First-principles data

Within MS2, the yttrium nickel antimonide YNiSb in #216 is found to have a unit cell volume (Z = 4) of 247.8 Å³ and a volume per atom of 20.65 Å³.